With DFT-r2SCAN, we obtain for Rh3Ir2Pt4 in C2/m a volume of 14.5 Å³/atom.
Calculations on HfCr4Al3 in P4/mmm with rVV10 yield a near-Fermi-level density of states (DOS, window half-width ≈ 0.2 eV) of 0.633 states/eV per atom, a spin polarisation near the Fermi level of -24.98 %, an isotropic shear modulus μ (Hill approximation) of 84.03 GPa, a polycrystalline Young's modulus (Hill) of 207.7 GPa, an elastic stiffness c11 of 210.7 GPa and an elastic stiffness c12 of 94.81 GPa.